Simulation summary

| Formula | Method | Remark | ΔV/V on formation from the elements [%] | Formation enthalpy ΔHf [eV/atom] | E(compound) − E(competing phases) [eV/atom] |
|---|---|---|---|---|---|
| Al-substituted NiSn (3 of 10 Sn sites) | DFT-r2SCAN | it fails the test of stability | -7.52 | -0.2556 | 0.1384 |